Computed values

At the Meep, on r²SCAN level, Hf$_{2}$Zr$_{2}$O [P4/mmm] shows a dense-line contrast of the mask of 93.6 % and a two-pitch best-focus delta of the mask of 12.1 nm.

At the N12 level, neutral $\mathrm{Va_{P}}$ (next to 7 Co and 2 Nb) in Nb$_{2}$Co$_{12}$P$_{7}$ [P$\bar{6}$] (42-atom cell, μ$_{i}$ = μ$_{i}$(pure element)) (remark: doubtful: it includes the strain energy of another functional's geometry) shows a formation energy E$_{f}$ of 4.5 eV.

According to PBEsol, Ga4NP2As [Pmm2] has a V/N of 18 Å³/atom.

According to r²SCAN+rVV10, RhAuBi$_{4}$ [C2/m] has a G-modulus of 19 GPa and a Young's modulus E of 52 GPa.

According to phonons alone in PBEsol, at 300 K, B₂PrRu₃ [P6/mmm, #191] has an electron mean free path at room temperature of 4.0 nm.

At the r²SCAN+rVV10 level, ordered Bi$_{2}$Te$_{2.5}$S$_{0.5}$ [Cm] shows a formation energy of -0.3 eV/atom.

At the HSE06 level, N on O's site in Ca2Ge7O16 [P-4b2] (site 8i at 0.07 0.86 0.34) shows a PL band width W(300 K) for hole capture by the -1 state of 0.73 eV.

At the r²SCAN level, LaMgNiN$_{3}$ [I4mm] (remark: the magnetic order is undecided) shows a maximum local magnetic moment of 0.96 μ_B, a magnetization of 0.11 T, a Fermi-level spin polarization magnitude of 99 % and a min(E$_{non}$-FM) − E$_{FM}$ of 1 meV per magnetic atom.